Computed values

KNaWBr6 (space group P-31c, No. 163) | r2SCAN+U+rVV10 | hole mass (in the ab plane) 2.5 m_e | hole mass (along c) 3.0 m_e